Calculated properties

| compound | symmetry | theory | volume of the unit cell (Z = 1) [Å³] | volume per atom [Å³] |
|---|---|---|---|---|
| KPt4SiAs2 | P4/mmm | r²SCAN | 159.0 | 19.88 |